Simulation summary

Fe5Ni7 (C2/m) was studied in MEAM (force field), where its unit cell volume (24 atoms) equals 274.3 Å³.
NaGeIrO5 (C2/c, monoclinic) was studied in r²SCAN+rVV10, where its unit cell volume equals 377.9 Å³ and its number of formula units Z equals 4.
Sr2PdH4 (I4/mmm, tetragonal) was studied in PBEsol, where its unit cell volume equals 200.2 Å³ and its number of formula units Z equals 2.
Within PET-MAD-S 1.6 (machine-learned potential), luzonite-type In0.25Ga0.75N is found to have a unit cell volume (8 atoms) of 98.81 Å³.
Cd2Hg3Te5 (I-4m2) was studied in Stillinger-Weber (force field), where its unit cell volume equals 676.3 Å³ and its number of atoms in the cell equals 20.
BaPd3Si5 (Pmmn) was studied in r2SCAN, where its unit cell volume (Z = 2) equals 322.6 Å³ and its volume per atom equals 17.92 Å³.
Within r²SCAN+rVV10, HfTaSi3Cl (Cmcm) is found to have a unit cell volume of 402.7 Å³ and a number of atoms in the cell of 24.
Hf4Ru3Rh (Im-3m, cubic) was studied in r2SCAN, where its unit cell volume (16 atoms) equals 270.9 Å³.
EuMg2Sb2 (P-3m1, trigonal) was studied in HSE06, where its unit cell volume equals 149.4 Å³ and its number of formula units Z equals 1.
Within PBE, Hf4CN2 (I-4m2, tetragonal) is found to have a unit cell volume of 191.0 Å³ and a number of atoms in the cell of 14.
MnCoZrSi2 (I-4m2) was studied in SOGGA, where its unit cell volume equals 135.1 Å³, its number of formula units Z equals 2 and its volume per atom equals 13.51 Å³.
PuZn2 (Fd-3m, cubic) was studied in PBEsol, where its unit cell volume equals 427.0 Å³ and its number of atoms in the cell equals 24.